Computed values

(12̄0) Ga₂BaGeSe₆ surface (P1) / r2SCAN / surface energy: 0.4 J m-2
C₇NH₃Se (P1) / r2SCAN+D3(BJ) (remark: doubtful: two programs disagree under rVV10) / unit-cell parameter a: 3.905 angstrom / unit-cell edge length b: 5.968 angstrom / unit-cell parameter c: 12.21 angstrom
EuHfSi2O7 (C2) / r2SCAN / shear modulus: 65.9 GPa / tensile modulus: 172 GPa / Poisson ratio: 0.30 / density: 5.90 g/cm³ / bulk modulus under hydrostatic loading: 140 GPa / universal anisotropy index (5G_V/GR + KV/KR − 6): 1.4
Cu₃Pt₄W (I4/mmm) / r2SCAN / first-neighbor distance r(Pt–Cu): 2.66 angstrom / first-neighbor distance r(W–Pt): 2.66 angstrom
TaBaAsO₆ (P312) / r2SCAN / ⟨q_Bader⟩(Ba): 1.71 e / ⟨q_Bader⟩(Ta): 3.00 e / ⟨q_Bader⟩(As): 2.86 e / ⟨q_Bader⟩(O): -1.26 e
AlIn₅As₆ (P4̄m2) / PET-OMat-S (machine-learned potential) / lowest optical phonon frequency at Γ (imaginary shown as negative): 39.38 cm-1 / κl,avg (300 K): 13.55 W/(m·K) / lattice thermal conductivity perpendicular to the c axis at 300 K: 14.79 W/(m·K) / c-axis κ_lat at 300 K: 11.09 W/(m·K) / directionally averaged lattice thermal conductivity at 300 K without isotope scattering: 13.57 W/(m·K)
thenardite-type Cd₂SiO₄ / r2SCAN / energy spacing of the two uppermost valence bands: 0.00 eV
SnSb₂Te₃ (P3̄m1) / r2SCAN+rVV10 / electric field gradient Vzz at Sn: 0.47 ×10²¹ V/m² / (Vxx − Vyy)/Vzz at the Sn site: 0.00
Pd₂NdGe₂ (I4/mmm) / r2SCAN / electric field gradient Vzz at Pd: 1.90 ×10²¹ V/m² / (Vxx − Vyy)/Vzz at the Pd site: 0.00 / magnitude of e²qQ/h at the Pd site: 30.2 MHz / position of the highest-frequency peak in the palladium NQR spectrum: 9.07 MHz / electric field gradient Vzz at Ge: 5.89 ×10²¹ V/m² / (Vxx − Vyy)/Vzz at the Ge site: 0.00
Ta₄LaGe₂ (Cmmm) / r2SCAN / C44: 85.2 GPa / C55: 91.4 GPa / C66: 80.2 GPa
Cu₄Ba₃Si₂ (C2/m) / r2SCAN / Ba 5d partial density of states at the Fermi level per eV per Ba atom: 0.63 / Cu 3d partial density of states at the Fermi level per eV per Cu atom: 0.088 / Si 3p partial density of states at the Fermi level per eV per Si atom: 0.39
Al₂Pt₇CaBa₂ (R3̄m) / r2SCAN / electric field gradient Vzz at Ba: -2.72 ×10²¹ V/m² / (Vxx − Vyy)/Vzz at the Ba site: 0.00 / magnitude of e²qQ/h at the Ba site: 15.5 MHz / position of the highest-frequency peak in the barium NQR spectrum: 7.77 MHz / electric field gradient Vzz at Ca: 2.09 ×10²¹ V/m² / (Vxx − Vyy)/Vzz at the Ca site: 0.00
Ta₃GaO₉ (Amm2), NM calculation / r2SCAN / atomic volume: 13 Å3/atom
(201) Mn₄ZrSi₂ surface (P4₂/mnm) / r2SCAN / E_vac − EF: 4.2 eV
Ag₂NbS₈P₂ (Pnma) / PBE / ΔEf: -0.4 eV atom⁻¹
SrAgTeF (P4/nmm) / HSE06 / calculated direct gap Eg^dir: 2.29 eV
CoSb₃P₆O₂₄ (P1) / r2SCAN+U / electric field gradient Vzz at Co: 21.3 ×10²¹ V/m² / (Vxx − Vyy)/Vzz at the Co site: 0.04 / magnitude of e²qQ/h at the Co site: 216 MHz / position of the highest-frequency peak in the cobalt NQR spectrum: 46.3 MHz
MoO₃ (Pc) / r2SCAN+rVV10 shifted to the HSE06 gap / index of refraction at 589 nm for light polarized 36° from the c-axis: 2.29 / refractive index at 589 nm for light polarized along b: 2.61 / refractive index n at 36° from [100] (λ = 589 nm): 2.63; vs expt.: MoO3 (Pnma): refractive index = 2.3
HfBa₂Se₂S₂ (I4/mmm), positive charge carriers (holes) / r2SCAN+SOC (remark: The undoped crystal's own electrons and holes change the coefficient by 10 μV/K or more up to 10¹⁹ per cm³ at 900 K, and the second set's often at heavier doping and lower temperature too. Those values hang on the gap, and on giving electrons and holes the same relaxation time. r2SCAN usually makes a gap too narrow. HSE06 gives these bands a gap of 1.27 eV) / thermoelectric power at 300 K and a carrier density of 1e+18 cm⁻³: 492 uV/K / thermoelectric power at 300 K and a carrier density of 1e+19 cm⁻³: 302 uV/K / thermoelectric power at 300 K and a carrier density of 1e+20 cm⁻³: 162 uV/K / thermoelectric power at 300 K and a carrier density of 1e+21 cm⁻³: 75 uV/K
Zr(0001) on a LaOCl(001) substrate / r2SCAN+rVV10 / interfacial spacing d: 1.91 angstrom
Ba₀.₂₅₇Ca₀.₇₄₃F₂ (Fm3̄m), random solid solution / HSE06 / calculated Eg (with SOC): 8.85 eV
wurtzite AlN (P6₃mc), C–B complex (C_N–B_Al) / r2SCAN (remark: B_Al–C_N(+5) has rearranged away from the named sites; B_Al–C_N(+5) may not be converged; B_Al–C_N(+3) has rearranged away from the named sites) / (5+/3+) defect level above the top of the valence band: -0.12 eV
C6H8Br2Cl4N4Pd (C2/c) / r2SCAN+rVV10 shifted to the HSE06 gap / direct absorption onset at α = 1 μm⁻¹: 3.92 eV / calculated optical absorption onset relative to Eg: 0.63 eV / direct absorption onset at α = 10 μm⁻¹: 4.75 eV / direct absorption coefficient at 589 nm: 0.00 per μm / ideal solar cell efficiency η (thickness L = 0.5 μm, direct absorption): 0.5 %
V₂K₂Rb₂O₇ (C2/m) / r2SCAN / energy above hull (E_hull): 28 meV per atom / cohesive energy: 4.94 eV atom⁻¹ / density: 3.18 g/cm³